At the PBE level, BaSe3 (P-421m) shows a magnetic moment of 0.00 μB per formula unit.
At the r²SCAN level, Sc3ZrN (P4/nmm, tetragonal) (remark: the magnetic order is undecided) shows a magnetic moment per formula unit of 0.41 μB.
According to r²SCAN, Sc2Ti2Sn2N (I4/mmm, tetragonal) has a magnetic moment of 0.00 μB per formula unit.
At the HSE06 level, trimanganese silicide (Fm-3m, cubic) shows a magnetic moment of 3.70 μB/formula unit.
At the LDA level, FeRh3Al2 (P4/mmm, tetragonal) shows a net magnetic moment of 3.99 μB per formula unit.
At the r2SCANh level, orthorhombic perovskite scandium chromite shows a total magnetic moment of 0.00 μB per formula unit.
According to r2SCAN+rVV10, FeTiAsSe2 (P63/mmc) has a total magnetic moment of 1.92 μB per formula unit.
At the r2SCAN+rVV10 level, indium monoselenide (C2/m, monoclinic) shows a magnetic moment of 0.00 μB/formula unit.
According to r²SCAN, V7Al3 (I4/m, tetragonal) has a magnetic moment per formula unit of 0.00 μB.
At the LDA level, TiCo2Ta (P4/mmm) shows a net magnetic moment of 0.00 μB per formula unit.
At the r²SCAN level, LiSnF3 (R3m) shows a magnetic moment of 0.00 μB per formula unit.
At the r2SCAN+rVV10 level, indium monosulfide (R3m, rhombohedral) shows a net magnetic moment of 0.00 μB/formula unit.
At the r²SCAN level, LaRuRhB2 (F222, orthorhombic) shows a total spin moment per formula unit of 0.00 μB.
According to r2SCAN+U, FrMoF6 (Immm, orthorhombic) has a net magnetic moment of 1.00 μB/formula unit.
According to r2SCAN+rVV10, AuAlS2 (R-3m, rhombohedral) has a net magnetic moment of 0.00 μB per formula unit.
At the r2SCAN+U level, SrCu2O2 (I41/amd, tetragonal) shows a net magnetic moment of 0.00 μB/formula unit.
At the r2SCAN+U level, Ba2YCu3O7 (Pmmm) (remark: in its own antiferromagnetic order) shows a magnetic moment of 0.00 μB per formula unit.
At the PBEsol level, Ir2Co5Ni3 (P3m1, trigonal) (remark: another spin order may be lower) shows a magnetic moment of 10.81 μB/formula unit.
According to r²SCAN, Rb2NaLiO2 (P4/nmm, tetragonal) has a total magnetic moment of 0.00 μB per formula unit.
According to PBEsol, Sr2Mn2ZnAs3 (I4mm) (remark: not the ground state) has a magnetic moment of 5.51 μB per formula unit.
According to r²SCAN, La3GdO6 (Pm, monoclinic) has a magnetic moment of 0.00 μB per formula unit.
At the PBEsol level, NiAs-type chromium monotelluride shows a total magnetic moment of 3.42 μB/formula unit.
According to r²SCAN, GdPdIn (P-62m, hexagonal) has a net moment of 7.49 μB/formula unit.
According to HSE06+D3, In2AlAsSe3 (Cm, monoclinic) has a magnetic moment per formula unit of 0.00 μB.